Calculated properties

LDA run on Al2SiGeP2 in Cm finished: volume of the conventional unit cell = 246.8 Å³, number of atoms in the cell = 12, volume per atom = 20.56 Å³